DFT results

Within BLYP, β-K3AlF6 is found to have a cell volume of 1645 Å³ and a number of formula units Z of 10.
Within DFT (LDA), Pd6MgIn [Cmmm, no. 65] is found to have a cell volume (Z = 2) of 238.9 Å³.
Within AM05, Cs3Sb2I9 [P-3m1, no. 164] is found to have a cell volume (14 atoms) of 671.2 Å³.
Within DFT-r2SCAN, Sc2Ni3Rh3 [Pmmm] is found to have a cell volume (Z = 1) of 110.0 Å³.
Within DFT-PBEsol, SrYAuSe3 [Cmcm] is found to have a cell volume of 587.0 Å³, a number of formula units Z of 4 and a volume per atom of 24.46 Å³.
bytízite (Cu3SbSe3) was studied in DFT-PBEsol, where its cell volume equals 560.0 Å³ and its number of atoms in the cell equals 28.
Within DFT-PBEsol, Na2Ti4O9 [P-3c1, no. 165] is found to have a cell volume of 340.8 Å³ and a number of formula units Z of 2.
KLiSiP2 [C2/m] was studied in DFT-r2SCAN, where its cell volume (Z = 4) equals 442.0 Å³.
Within rev-vdW-DF2, PbHgSe2 [P-6m2] is found to have a cell volume of 288.4 Å³ and a number of formula units Z of 2.
InSc3Al2N6 [P3m1, no. 156] was studied in PET-OMAD-S (machine-learned potential), where its cell volume (12 atoms) equals 157.7 Å³.
ordered Sn0.5Si0.5O2 [Pmma, no. 51] was studied in DFT-r2SCAN, where its cell volume (12 atoms) equals 265.1 Å³ and its volume per atom equals 22.09 Å³.
Y2NF [R-3m, no. 166] was studied in DFT-r2SCAN, where its cell volume (hexagonal axes) equals 404.4 Å³ and its number of atoms in the cell equals 24.
rock-salt SrO [Fm-3m] was studied in revTPSS, where its cell volume (Z = 4) equals 138.1 Å³ and its volume per atom equals 17.26 Å³.
Within r2SCAN+rVV10, Pd5Te4 [P21, no. 4] is found to have a cell volume of 772.2 Å³ and a number of atoms in the cell of 36.
In4SnC2Se [P-6m2, no. 187] was studied in DFT-r2SCAN, where its cell volume (Z = 1) equals 152.9 Å³.
Within DFT-PBE, 4H-Ge [P63/mmc, no. 194] is found to have a cell volume (8 atoms) of 197.0 Å³.
Within PET-OMat-S (machine-learned potential), YCu2Ni2In [P-4m2, no. 115] is found to have a cell volume (Z = 2) of 181.6 Å³.
Within r2SCAN+rVV10, PtBr2 [C2/m, no. 12] is found to have a cell volume of 162.2 Å³, a number of atoms in the cell of 6 and a volume per atom of 27.03 Å³.
Within SevenNet-0 (machine-learned potential), trigonal BiF3 is found to have a cell volume of 316.9 Å³ and a number of formula units Z of 6.
LiAlTi2O6 [P4/mmm, no. 123] was studied in DFT (LDA), where its cell volume equals 105.9 Å³ and its number of formula units Z equals 1.
Within DFT-r2SCAN, Mg8B5N10I [Imma, no. 74] is found to have a cell volume of 1413 Å³ and a number of atoms in the cell of 96.
Within DFT-PBEsol, Zr2V3Cr [R-3m, no. 166] is found to have a cell volume (hexagonal axes) of 281.0 Å³, a number of atoms in the cell of 18 and a volume per atom of 15.61 Å³.
Within PBE+D3(BJ), ZrTe2 [P-3m1, no. 164] is found to have a cell volume of 85.08 Å³ and a number of atoms in the cell of 3.
Within DFT-r2SCAN, Mg25Te2S23 [Immm, no. 71] is found to have a cell volume of 1832 Å³, a number of formula units Z of 2 and a volume per atom of 18.32 Å³.